DFT results

According to r2SCAN+U, MnCrO2(OH)2 (Fdd2) has a unit cell volume of 517.1 Å³ and a number of formula units Z of 8.

According to GGA-PBEsol, tetragonal LaVO4 (I4_1/amd) has a unit cell volume (Z = 4) of 358.3 Å³.

According to HSE, Mg2GeSiN4 (Pmn21) has a unit cell volume of 177.3 Å³, a number of formula units Z of 2 and a volume per atom of 11.08 Å³.

According to r²SCAN, Ba2IrPtSe6 (Fm-3m) has a unit cell volume of 1029 Å³, a number of formula units Z of 4 and a volume per atom of 25.74 Å³.

At the GGA-PBEsol level, Nb8Re (I4/mmm) shows a unit cell volume of 307.7 Å³ and a number of atoms in the cell of 18.

At the r²SCAN level, AuCu3-type YbTl3 shows a unit cell volume (Z = 1) of 108.2 Å³.

At the GGA-PBEsol level, TaRh2 (P21/m) shows a unit cell volume (6 atoms) of 88.54 Å³.

At the r²SCAN level, Pa2SnSb3 (P-4m2) shows a unit cell volume (Z = 1) of 163.6 Å³ and a volume per atom of 27.26 Å³.

At the GGA-PBE level, AlPN2 (P-4m2) shows a unit cell volume (8 atoms) of 89.18 Å³.

According to GGA-PBE, Ag2CuSn (P3m1) has a unit cell volume (Z = 1) of 74.79 Å³ and a volume per atom of 18.70 Å³.

At the r²SCAN level, half-Heusler TaFeSb shows a unit cell volume (12 atoms) of 206.9 Å³ and a volume per atom of 17.24 Å³.

At the MACE-MPA-0 (machine-learned potential) level, PdSb (F-43m) shows a unit cell volume of 216.0 Å³ and a number of atoms in the cell of 8.